Calculated properties

orthorhombic Na2MnS2 [Ibam], at the lattice parameters of Na2CoS2 / DFT (LDA) / density of states within about 0.2 eV of the Fermi level 0.209 states/eV per atom / spin polarisation near the Fermi level 13.50 % / largest spin moment on one atom 4.394 μB
Cs2NaTiF6 [Fm-3m], (110) surface, 12.3 Å film / DFT (PBEsol) / density of states within about 0.2 eV of the Fermi level 0.629 states/eV per atom / spin polarisation near the Fermi level 100 % / largest spin moment on one atom 0.829 μB
tetragonal Ba2RuRhSn2 [P-4m2], at the lattice parameters of Ba2RuRhGe2 / DFT (r2SCAN) (remark: doubtful: it relaxed to a cell whose proportions differ from the given one's by over 8%) / density of states within about 0.2 eV of the Fermi level 0.930 states/eV per atom
trigonal Ga2Al2NSb3 [P3m1] / DFT (LDA) / density of states within about 0.2 eV of the Fermi level 0.127 states/eV per atom
BaLa2Ag [P4mm] / DFT (r2SCAN) / density of states within about 0.2 eV of the Fermi level 1.289 states/eV per atom / mean Fermi velocity 2.705 10⁵ m/s / Drude plasma energy (mean over directions) 3.182 eV / Drude plasma energy (in the basal plane) 3.143 eV / Drude plasma energy (along c) 3.260 eV / resistivity times mean free path, ρλ (mean over directions) 18.26 10⁻¹⁶ Ω m²
rhombohedral ordered Hg0.5Cd0.5S0.5Te0.5 [R3m], at the lattice parameters of HgZnSTe / revTPSS / density of states within about 0.2 eV of the Fermi level 0.045 states/eV per atom
tetragonal PtAu4 [I4/m], biaxially strained by +0.75% in the (100) plane / DFT (r2SCAN) / density of states within about 0.2 eV of the Fermi level 0.311 states/eV per atom / energy relative to the unstrained cell 0.549 meV/atom / mean in-plane stress, positive in tension 0.679 GPa
Y2AsSb [P3m1], at 3 GPa / hybrid DFT (HSE06) / density of states within about 0.2 eV of the Fermi level 0.115 states/eV per atom